- FeCaPoO6 (P-31c, no. 163): r2SCAN+U electric field gradient Vzz at Po 20.0 ×10²¹ V/m², asymmetry parameter of the electric field gradient at Po 0.20, electric field gradient Vzz at O 12.4 ×10²¹ V/m², asymmetry parameter of the electric field gradient at O 0.44, magnitude of e²qQ/h at the O site 7.68 MHz, maximum oxygen nuclear quadrupole resonance (NQR) frequency 2.22 MHz